At the rev-vdW-DF2 level, Bi2Se3 [P-3m1] shows a volume of the unit cell of 148.9 Å³ and a number of atoms in the cell of 5.

According to PET-MAD-S 1.6 (machine-learned potential), Hg6STe5 [P-4m2, no. 115] has a cell volume of 406.1 Å³, a number of formula units Z of 1 and a volume per atom of 33.84 Å³.

According to r2SCAN, CaY2Zn2 [Cmcm, no. 63] has a unit cell volume of 507.4 Å³ and a number of formula units Z of 4.

At the r2SCAN+rVV10 level, Mo3Ni [Pm-3n] shows a unit-cell volume of 114.3 Å³, a number of formula units Z of 2 and a volume per atom of 14.28 Å³.

According to r2SCAN, Au2HgGeS3Se [Cm, no. 8] has a unit-cell volume of 388.9 Å³ and a number of atoms in the cell of 16.

According to r2SCAN, BaYFeNiO5 [P4mm, no. 99] has a unit-cell volume (9 atoms) of 114.1 Å³ and a volume per atom of 12.68 Å³.

At the r2SCAN+rVV10 level, Hf2AsTe2 [R3m] shows a cell volume V (hexagonal axes) of 395.6 Å³ and a number of atoms in the cell of 15.

At the r2SCAN+rVV10 level, Cs2CuO3 [P-1, no. 2] shows a unit cell volume of 277.1 Å³ and a number of formula units Z of 2.

At the HSE06 level, NaBaAgHfS4 [I-4, no. 82] shows a cell volume of 415.8 Å³, a number of atoms in the cell of 16 and a volume per atom of 25.99 Å³.

At the r2SCAN level, Cu2TiSn [Pmmn, no. 59] shows a cell volume V (8 atoms) of 125.4 Å³.

According to HSE06, Y2ScGaN4 [Pmm2] has a cell volume V of 100.1 Å³, a number of atoms in the cell of 8 and a volume per atom of 12.51 Å³.

At the PBEsol level, Hf3Pt3In2Sb [Imm2, no. 44] shows a volume of the unit cell (18 atoms) of 379.3 Å³ and a volume per atom of 21.07 Å³.